Calculations on orthorhombic ScFe4Si2 (Pnnm, no. 58) with r²SCAN yield a mean atoms-in-molecules (AIM) basin volume for Sc of 10.7 Å³, a mean atoms-in-molecules (AIM) basin volume for Fe of 12.5 Å³ and a mean atoms-in-molecules (AIM) basin volume for Si of 15.9 Å³.
Calculations on monoclinic Sr3PtZn3 (C2/m, no. 12) with r²SCAN yield a mean atoms-in-molecules (AIM) basin volume for Sr of 22.6 Å³, a mean atoms-in-molecules (AIM) basin volume for Pt of 32.1 Å³ and a mean atoms-in-molecules (AIM) basin volume for Zn of 30.3 Å³.
With r²SCAN, we obtain for tetragonal Pt7AuBi2Sb2 (I4/mmm, no. 139) a mean atoms-in-molecules (AIM) basin volume for Pt of 20.3 Å³, a mean atoms-in-molecules (AIM) basin volume for Au of 16.1 Å³, a mean atoms-in-molecules (AIM) basin volume for Bi of 24.4 Å³ and a mean atoms-in-molecules (AIM) basin volume for Sb of 23.2 Å³.
With r²SCAN, we obtain for rhombohedral Lu6IrO12 (R-3, no. 148) a mean atoms-in-molecules (AIM) basin volume for Lu of 11.8 Å³, a mean atoms-in-molecules (AIM) basin volume for Ir of 10.9 Å³ and a mean atoms-in-molecules (AIM) basin volume for O of 13.3 Å³.
With r²SCAN, we obtain for rhombohedral Y3Ag3SnS8 (R-3m, no. 166) a mean atoms-in-molecules (AIM) basin volume for Ag of 19.0 Å³, a mean atoms-in-molecules (AIM) basin volume for Y of 14.5 Å³, a mean atoms-in-molecules (AIM) basin volume for Sn of 14.6 Å³ and a mean atoms-in-molecules (AIM) basin volume for S of 27.8 Å³.
With r2SCAN+rVV10, we obtain for Ba6P2Br3Cl (C2/m) a mean atoms-in-molecules (AIM) basin volume for Ba of 30.2 Å³, a mean atoms-in-molecules (AIM) basin volume for P of 42.3 Å³, a mean atoms-in-molecules (AIM) basin volume for Br of 40.8 Å³ and a mean atoms-in-molecules (AIM) basin volume for Cl of 33.0 Å³.
With r2SCAN+rVV10, we obtain for rhombohedral Ba2Ni2Ga (R-3m, no. 166) a mean atoms-in-molecules (AIM) basin volume for Ba of 41.4 Å³, a mean atoms-in-molecules (AIM) basin volume for Ni of 17.4 Å³ and a mean atoms-in-molecules (AIM) basin volume for Ga of 18.9 Å³.
Calculations on monoclinic ordered Rb1.5K0.5AgP (Pm, no. 6) with r2SCAN+rVV10 yield a mean atoms-in-molecules (AIM) basin volume for Rb of 28.2 Å³, a mean atoms-in-molecules (AIM) basin volume for K of 22.9 Å³, a mean atoms-in-molecules (AIM) basin volume for Ag of 28.7 Å³ and a mean atoms-in-molecules (AIM) basin volume for P of 36.2 Å³.
Calculations on orthorhombic Sc3Ag9Zn2 (Immm, no. 71) with r²SCAN yield a mean atoms-in-molecules (AIM) basin volume for Sc of 12.2 Å³, a mean atoms-in-molecules (AIM) basin volume for Ag of 21.4 Å³ and a mean atoms-in-molecules (AIM) basin volume for Zn of 14.7 Å³.
Calculations on monoclinic Ca2Mn(BO3)2 (C2/m, no. 12) with r2SCAN+U yield a mean atoms-in-molecules (AIM) basin volume for Ca of 11.7 Å³, a mean atoms-in-molecules (AIM) basin volume for Mn of 9.5 Å³, a mean atoms-in-molecules (AIM) basin volume for B of 1.5 Å³ and a mean atoms-in-molecules (AIM) basin volume for O of 13.8 Å³.
Calculations on triclinic Ca2CoRhO6 (P-1, no. 2) with r2SCAN+U yield a mean atoms-in-molecules (AIM) basin volume for Ca of 11.5 Å³, a mean atoms-in-molecules (AIM) basin volume for Co of 7.4 Å³, a mean atoms-in-molecules (AIM) basin volume for Rh of 9.9 Å³ and a mean atoms-in-molecules (AIM) basin volume for O of 12.0 Å³.
With r²SCAN, we obtain for orthorhombic Ag7Ga2Al2 (Imm2, no. 44) a mean atoms-in-molecules (AIM) basin volume for Ag of 19.0 Å³, a mean atoms-in-molecules (AIM) basin volume for Ga of 15.3 Å³ and a mean atoms-in-molecules (AIM) basin volume for Al of 11.9 Å³.
With r²SCAN, we obtain for TaNiRhIr (Pmmm) a mean atoms-in-molecules (AIM) basin volume for Ta of 11.8 Å³, a mean atoms-in-molecules (AIM) basin volume for Ni of 11.0 Å³, a mean atoms-in-molecules (AIM) basin volume for Rh of 15.1 Å³ and a mean atoms-in-molecules (AIM) basin volume for Ir of 17.5 Å³.
Calculations on orthorhombic Sr3Si5 (Cmcm, no. 63) with r²SCAN yield a mean atoms-in-molecules (AIM) basin volume for Sr of 19.9 Å³ and a mean atoms-in-molecules (AIM) basin volume for Si of 27.3 Å³.
Calculations on Nd3AgSiS7 (P63) with r²SCAN yield a mean atoms-in-molecules (AIM) basin volume for Ag of 17.5 Å³, a mean atoms-in-molecules (AIM) basin volume for Nd of 18.9 Å³, a mean atoms-in-molecules (AIM) basin volume for Si of 5.4 Å³ and a mean atoms-in-molecules (AIM) basin volume for S of 26.6 Å³.
With r²SCAN, we obtain for tetragonal MoFeRhPt (I-4m2, no. 119) a mean atoms-in-molecules (AIM) basin volume for Mo of 13.1 Å³, a mean atoms-in-molecules (AIM) basin volume for Fe of 10.5 Å³, a mean atoms-in-molecules (AIM) basin volume for Rh of 15.2 Å³ and a mean atoms-in-molecules (AIM) basin volume for Pt of 17.7 Å³.
With r²SCAN, we obtain for Na6MgO4 (P63mc) a mean atoms-in-molecules (AIM) basin volume for Na of 9.0 Å³, a mean atoms-in-molecules (AIM) basin volume for Mg of 4.9 Å³ and a mean atoms-in-molecules (AIM) basin volume for O of 21.2 Å³.
With r²SCAN, we obtain for monoclinic Ag4BeF6 (Cc, no. 9) a mean atoms-in-molecules (AIM) basin volume for Ag of 17.8 Å³, a mean atoms-in-molecules (AIM) basin volume for Be of 1.3 Å³ and a mean atoms-in-molecules (AIM) basin volume for F of 12.9 Å³.
Calculations on triclinic C9H13AgBr2N4S (P-1, no. 2) with r2SCAN+rVV10 yield a mean atoms-in-molecules (AIM) basin volume for Ag of 22.0 Å³, a mean atoms-in-molecules (AIM) basin volume for C of 9.6 Å³, a mean atoms-in-molecules (AIM) basin volume for N of 11.0 Å³, a mean atoms-in-molecules (AIM) basin volume for H of 6.1 Å³, a mean atoms-in-molecules (AIM) basin volume for S of 29.0 Å³ and a mean atoms-in-molecules (AIM) basin volume for Br of 39.1 Å³.
With r2SCAN+rVV10, we obtain for triclinic C12H9ClN2O4 (P-1, no. 2) a mean atoms-in-molecules (AIM) basin volume for C of 10.2 Å³, a mean atoms-in-molecules (AIM) basin volume for H of 5.7 Å³, a mean atoms-in-molecules (AIM) basin volume for O of 16.7 Å³, a mean atoms-in-molecules (AIM) basin volume for N of 14.5 Å³ and a mean atoms-in-molecules (AIM) basin volume for Cl of 5.4 Å³.
Calculations on rhombohedral LiSr3AuO6 (R-3c, no. 167) with r²SCAN yield a mean atoms-in-molecules (AIM) basin volume for Li of 3.5 Å³, a mean atoms-in-molecules (AIM) basin volume for Sr of 16.2 Å³, a mean atoms-in-molecules (AIM) basin volume for Au of 11.5 Å³ and a mean atoms-in-molecules (AIM) basin volume for O of 14.6 Å³.
Calculations on rhombohedral In2SnBr6 (R3, no. 146) with r2SCAN+rVV10 yield a mean atoms-in-molecules (AIM) basin volume for In of 23.4 Å³, a mean atoms-in-molecules (AIM) basin volume for Sn of 27.8 Å³ and a mean atoms-in-molecules (AIM) basin volume for Br of 36.1 Å³.
With r²SCAN, we obtain for monoclinic NiPtZn (Cm, no. 8) a mean atoms-in-molecules (AIM) basin volume for Ni of 11.0 Å³, a mean atoms-in-molecules (AIM) basin volume for Pt of 17.9 Å³ and a mean atoms-in-molecules (AIM) basin volume for Zn of 10.2 Å³.
Calculations on tetragonal V2Co2Rh (P4/mbm, no. 127) with r²SCAN yield a mean atoms-in-molecules (AIM) basin volume for V of 9.2 Å³, a mean atoms-in-molecules (AIM) basin volume for Co of 12.5 Å³ and a mean atoms-in-molecules (AIM) basin volume for Rh of 16.7 Å³.
Calculations on tetragonal Sr5Ge2Si (I4/mcm, no. 140) with r²SCAN yield a mean atoms-in-molecules (AIM) basin volume for Sr of 23.5 Å³, a mean atoms-in-molecules (AIM) basin volume for Ge of 41.2 Å³ and a mean atoms-in-molecules (AIM) basin volume for Si of 61.7 Å³.
Calculations on monoclinic MnPtS4 (C2/m, no. 12) with r2SCAN+rVV10 yield a mean atoms-in-molecules (AIM) basin volume for Mn of 9.1 Å³, a mean atoms-in-molecules (AIM) basin volume for Pt of 15.5 Å³ and a mean atoms-in-molecules (AIM) basin volume for S of 22.1 Å³.
Calculations on monoclinic La3Au4Ge2 (C2/m, no. 12) with r²SCAN yield a mean atoms-in-molecules (AIM) basin volume for La of 21.8 Å³, a mean atoms-in-molecules (AIM) basin volume for Au of 26.2 Å³ and a mean atoms-in-molecules (AIM) basin volume for Ge of 23.2 Å³.
With r2SCAN+rVV10, we obtain for monoclinic FrRaNbSe4 (P21/m, no. 11) a mean atoms-in-molecules (AIM) basin volume for Fr of 44.0 Å³, a mean atoms-in-molecules (AIM) basin volume for Ra of 32.0 Å³, a mean atoms-in-molecules (AIM) basin volume for Nb of 15.6 Å³ and a mean atoms-in-molecules (AIM) basin volume for Se of 40.4 Å³.
Calculations on Rh2IrTe6 (C2/m) with r²SCAN yield a mean atoms-in-molecules (AIM) basin volume for Rh of 18.2 Å³, a mean atoms-in-molecules (AIM) basin volume for Ir of 20.6 Å³ and a mean atoms-in-molecules (AIM) basin volume for Te of 26.7 Å³.
Calculations on Au3InSb (Cmcm) with r²SCAN yield a mean atoms-in-molecules (AIM) basin volume for Au of 24.9 Å³, a mean atoms-in-molecules (AIM) basin volume for In of 19.2 Å³ and a mean atoms-in-molecules (AIM) basin volume for Sb of 24.9 Å³.
With r2SCAN+rVV10, we obtain for monoclinic C6H4BF3O2 (trifluorophenylboronic acid) (P21/c, no. 14) a mean atoms-in-molecules (AIM) basin volume for C of 9.8 Å³, a mean atoms-in-molecules (AIM) basin volume for H of 3.6 Å³, a mean atoms-in-molecules (AIM) basin volume for B of 2.0 Å³, a mean atoms-in-molecules (AIM) basin volume for O of 16.6 Å³ and a mean atoms-in-molecules (AIM) basin volume for F of 14.6 Å³.
Calculations on monoclinic K2UTiSe4 (P2/m, no. 10) with r2SCAN+rVV10 yield a mean atoms-in-molecules (AIM) basin volume for K of 21.0 Å³, a mean atoms-in-molecules (AIM) basin volume for U of 21.2 Å³, a mean atoms-in-molecules (AIM) basin volume for Ti of 12.3 Å³ and a mean atoms-in-molecules (AIM) basin volume for Se of 35.1 Å³.